{"formula": "CaRhAlSi2", "sg": "I-4m2", "xc": "DFT-r2SCAN", "reflectance at a wavelength of 450 nm [%]": 45, "reflectance at a wavelength of 550 nm [%]": 48, "reflectance at a wavelength of 633 nm [%]": 49, "reflectance at a wavelength of 650 nm [%]": 47}
{"formula": "Sr3LaAl8", "sg": "Pmm2", "xc": "DFT-r2SCAN", "volumetric mass density [g/cm³]": 3.44, "ΔE vs. competing phases [meV per atom]": 31, "energy of cohesion [eV atom⁻¹]": 3.50, "N(EF) [per eV per atom]": 0.39}
{"formula": "Ru2PdPt3", "sg": "P4/mmm", "xc": "DFT-r2SCAN", "volume dependence of the magnetic moment, ∂ln m/∂ln V": 11.5, "bulk modulus under hydrostatic loading [GPa]": 252}
{"formula": "vertical MoSTe/GaS heterostructure of monolayers", "xc": "r2SCAN+rVV10", "interlayer binding energy per unit area [meV Å⁻²]": 14.83, "interfacial distance [Å]": 3.718, "interface dipole [eV]": 0.00}
{"formula": "Y3Al5", "sg": "Cmcm", "xc": "DFT-r2SCAN", "shortest Al–Al distance [Å]": 2.70, "shortest Y–Al bond length [Å]": 2.98}
{"formula": "dimethyltellurium diiodide", "sg": "C2/c", "xc": "r2SCAN+rVV10", "principal component of the electric field gradient at the carbon site [×10²¹ V/m²]": 2.67, "EFG asymmetry parameter η at the C site": 0.02, "principal component of the electric field gradient at the tellurium site [×10²¹ V/m²]": -44.1, "EFG asymmetry parameter η at the Te site": 0.85, "principal component of the electric field gradient at the iodine site [×10²¹ V/m²]": 61.2, "EFG asymmetry parameter η at the I site": 0.15}
{"formula": "titanium monotelluride", "sg": "P63/mmc", "xc": "DFT-r2SCAN", "G [GPa]": 44.9, "Young's modulus E [GPa]": 107, "Poisson's ratio (μ)": 0.20, "volumetric mass density [g/cm³]": 6.29, "bulk modulus under hydrostatic loading [GPa]": 55.2, "universal anisotropic index": 1.2}
{"formula": "La3MgP2N6", "sg": "P-3m1", "xc": "DFT-r2SCAN", "principal component of the electric field gradient at the magnesium site [×10²¹ V/m²]": 0.09, "EFG asymmetry parameter η at the Mg site": 0.00, "Mg NQCC (absolute value) [MHz]": 0.415, "highest ν_NQR(Mg) [MHz]": 0.124, "principal component of the electric field gradient at the phosphorus site [×10²¹ V/m²]": -4.95, "EFG asymmetry parameter η at the P site": 0.00}